Calculated properties

La3AgSiSe7 (#173) / DFT (r2SCAN) / formation energy relative to the convex hull 0.0 meV per atom / cohesive energy 4.76 eV per atom / calculated density 5.85 g/cm3
BaSr2Si6 (R-3) / PET-OMAD-S (machine-learned potential) / bulk elastic modulus 54 GPa
LaAt3 (Cmcm), sheet, 1 layer / r²SCAN+D3(BJ) / cleaving energy 0.24 J m-2
In2SnBi2 (#12) / r²SCAN+rVV10 / λ_dip (reflectance) 440 nm / R_min at the reflectivity dip 72 %
Hf5OsSb2 (I4/mcm) / DFT (r2SCAN) / mean atomic volume 21.2 Å³ per atom
Tm2O2S (P-3m1), at 300 K / DFT (r2SCAN) / median mean free path of heat-carrying phonons 58 nm / median group velocity of heat-carrying phonons 2.5 km s⁻¹ / median relaxation time τ of the heat carriers 23 ps
Al4Sb3As (#215), As-on-Al antisite defect (AsAl), at the chemical potential limit most favorable to the defect / r²SCAN+rVV10 with HSE06 band edges / formation energy at the VBM for charge state +2 1.29 eV / formation energy at the VBM for charge state +1 1.45 eV / formation energy at the VBM for charge state 0 2.07 eV / formation energy at the VBM for charge state -1 3.81 eV / formation energy at the VBM for charge state -2 5.37 eV
GaTi3N2 (P63/mmc), (10-10) surface / DFT (r2SCAN) / surface energy 1.69 J m-2